First-principles data

RbCl5 (Cm) was studied in r2SCAN+rVV10, where its calculated bandgap equals 2.48 eV.
Within DFT (r2SCAN), Na3Sr(O2)4 (Fmmm) is found to have an average volume per atom of 13.4 A^3/atom.